orthorhombic W4YO12 (No. 69) was studied in r²SCAN+U, where its net moment equals 0.00 μB/formula unit.

Within r2SCAN, hexagonal Nb3K2O6 (No. 193) is found to have a net moment of 0.00 μB/formula unit.

tetragonal CdLi2SiS4 (No. 121) was studied in HSEsol, where its net moment equals 0.00 μB/formula unit.

Within r2SCAN, rhombohedral NbTa2Zr6C2N7 (No. 160) is found to have a net moment of 0.00 μB/formula unit.

Li6BaZn2 (R-3m) was studied in r2SCAN, where its net moment equals 0.00 μB/formula unit.

Within r²SCAN+rVV10, monoclinic SnSrP2S6 (No. 4) is found to have a net moment of 0.00 μB/formula unit.

rhombohedral CrF3 (No. 167) was studied in PBEsol (remark: other calculations of this phase find no net moment), where its net moment equals 3.0 μB/formula unit.

Within BLYP, rhombohedral NiO (No. 166) is found to have a net moment of 0.00 μB/formula unit.

CoSnSi2 (P-3) was studied in r2SCAN, where its net moment equals 0.00 μB/formula unit.

Within LDA, orthorhombic Gd2OSe2 (No. 62) (remark: other calculations of this phase find no net moment) is found to have a net moment of 14.0 μB/formula unit.

orthorhombic NpGeS (No. 59) was studied in r2SCAN (remark: the magnetic order is undecided), where its net moment equals 0.00 μB/formula unit.

Within r2SCAN, tetragonal Ga11ZnHf4 (No. 99) is found to have a net moment of 0.00 μB/formula unit.

SrIrRhO6 (P312) was studied in PBEsol (remark: other calculations of this phase find no net moment), where its net moment equals 1.78 μB/formula unit.

triclinic OsCoF6 (No. 2) was studied in r²SCAN+U, where its net moment equals 0.00 μB/formula unit.

tetragonal SnMgLiNaSe4 (No. 82) was studied in r²SCAN+rVV10, where its net moment equals 0.00 μB/formula unit.

Within r²SCAN+rVV10, tetragonal GdPb14NaS16 (No. 139) (remark: the magnetic order is undecided) is found to have a net moment of 7.00 μB/formula unit.

Within rev-vdW-DF2, monoclinic Hf2SeBr5 (No. 8) is found to have a net moment of 0.95 μB/formula unit.

Within r2SCAN, monoclinic KPtP2O8 (No. 12) (remark: the magnetic order is undecided) is found to have a net moment of 0.00 μB/formula unit.

Within HSE06, orthorhombic Hf2Zn3O7 (No. 36) is found to have a net moment of 0.00 μB/formula unit.

Within r2SCAN, monoclinic ErNa3Cl6 (No. 12) (remark: 4f moments left out) is found to have a net moment of 0.00 μB/formula unit.

Within r2SCAN, In3AsSe3 (Pmm2) is found to have a net moment of 0.00 μB/formula unit.

Ir2Si3S3 (R-3) was studied in r2SCAN, where its net moment equals 0.00 μB/formula unit.

monoclinic Ni5Co2Ru5 (No. 12) was studied in PBEsol (remark: another spin order may be lower), where its net moment equals 2.10 μB/formula unit.

Within PBEsol+SOC, cubic BiPdEr (No. 216) (remark: other calculations of this phase find no net moment) is found to have a net moment of 2.52 μB/formula unit.